BaLaNiNbO6 in P1, #1 by r²SCAN+U → me* 4.60 m0
Pb4Zr3TiO12 in I4mm, #107 by GW (G0W0 from r²SCAN) → theoretical Eg 3.78 eV
Zr2Pd9Ag in P4/mmm, #123 by DFT (r2SCAN) → density of states at the Fermi level 0.36 per eV per atom
Ni3RhGe4 in Pm by DFT (r2SCAN) → modulus of rigidity (G) 71 GPa, Young's modulus (Y) 186 GPa
Zn3BeS4 in I-42m, #121 by r²SCANh → theoretical Eg 4.04 eV
Rb2CoCl5 in P2/m, #10 by r²SCAN+U+rVV10 → main component Vzz of the EFG tensor at Co 10.0 ×10²¹ V/m², quadrupole asymmetry parameter for cobalt 0.06, magnitude of e²qQ/h at the Co site 102 MHz, highest NQR transition frequency for Co 21.8 MHz
BeZnTe2 in P-4m2, #115, +1.5% biaxial strain in the (001) plane by DFT-PBEsol → lowest optical phonon frequency at Γ (imaginary shown as negative) 72.08 cm-1, average ε∞ 8.231, static refractive index n(0) averaged over directions 2.869
K2In2SnO6 in C2/m, #12 by DFT (r2SCAN) → 5s-projected electron count per Sn site in the occupied bands 0.7, DOS-weighted average of E − E_VBM over occupied Sn 5s states -5.53 eV, 5p-projected electron count per Sn site in the occupied bands 0.9, DOS-weighted average of E − E_VBM over occupied Sn 5p states -2.97 eV, 2p-projected electron count per O site in the occupied bands 5.0, DOS-weighted average of E − E_VBM over occupied O 2p states -1.58 eV
Rh2CuZn8 in Immm, #71 by DFT (r2SCAN) → main component Vzz of the EFG tensor at Rh -3.93 ×10²¹ V/m², quadrupole asymmetry parameter for rhodium 0.86, main component Vzz of the EFG tensor at Cu -3.51 ×10²¹ V/m², quadrupole asymmetry parameter for copper 0.48, magnitude of e²qQ/h at the Cu site 18.7 MHz, highest NQR transition frequency for Cu 9.69 MHz
alpha-Ga4GeO8, Fe on the Ge site by r²SCAN, against HSE06's band edges → donor transition level below the conduction band minimum 2.96 eV, acceptor charge transition level referenced to the VBM 2.49 eV, ionisation energy of the defect's deepest level with respect to the closer band edge 1.76 eV
Eu3BiHf4O14 in R-3m, #166 by DFT (r2SCAN) → 5d-projected electron count per Eu site in the occupied bands 1.1, DOS-weighted average of E − E_VBM over occupied Eu 5d states -2.93 eV, 4f-projected electron count per Eu site in the occupied bands 6.2, DOS-weighted average of E − E_VBM over occupied Eu 4f states -1.00 eV, 6s-projected electron count per Bi site in the occupied bands 1.8, DOS-weighted average of E − E_VBM over occupied Bi 6s states -7.98 eV
crystalline Nb on amorphous HfSiO4 with 2 O/nm² between them by DFT (r2SCAN) (remark: a learned potential made the glass) → workfunction of the detached gate metal 4.479 eV, ideal work of separation with unrelaxed surfaces 1.834 J m-2
Ca2Pt3ZnGe4 in P-4m2, #115 by DFT (r2SCAN) → bulk resistivity times mean free path along the axis where the product is largest 21.7 ×10⁻¹⁶ Ω m²
Be2SnSiAs4 in I-4, #82, Li on the Be site, site 2c at 0 0.5 0.25, in the growth that favours it most by r²SCAN with HSE06 band edges → formation energy for EF in the middle of the band gap 0.35 eV
NaLi2In4Rh5F30 in P-3, #147, (0001) face, another cut by DFT (r2SCAN) (remark: may be polar) → surface formation energy 1.25 J m-2
TiVMoMn in P4mm by r²SCAN+SOC → orbital magnetic moment of vanadium with spins along c -0.022 μ_B, orbital magnetic moment of molybdenum with spins along c -0.013 μ_B, orbital magnetic moment of vanadium with spins along the a axis -0.025 μ_B